{"compound": "F as an interstitial at the interface of TiSi(101) on Si(001)", "system": "1.69×10¹⁴ per cm²", "method": "DFT (r2SCAN)", "remark": "another sort of site lies lower; an idealized interface; this method failed its lab check", "energy difference, interstitial in the Si interior minus principal interface site [eV]": 1.35, "interfacial interstitial energy relative to the main interface site [eV]": 0.00, "energy at the Si site in bulk TiSi relative to the main interface site [eV]": 1.13, "ΔE (main interface site → interstitial site in bulk TiSi) [eV]": 1.92}
{"compound": "S in place of Si at the interface of Ti5Si3(10-11) on Si(001)", "system": "1.69×10¹⁴ per cm²", "method": "hybrid DFT (HSE06)", "remark": "another sort of site lies lower; the contact is strongly strained; a lone dopant may differ; an idealized interface; the same calculation in r2SCAN failed its lab check", "energy of the substitutional solute deep inside the Si region, relative to the primary interface site [eV]": 2.42, "energy difference ΔE (substitutional site in the 3rd Si atomic plane minus main interfacial site) [eV]": 1.20, "energy difference between the Si-substitutional interface site and the main interface site (former minus latter) [eV]": 0.00, "energy at the Si site in bulk Ti₅Si₃ relative to the main interface site [eV]": 0.46}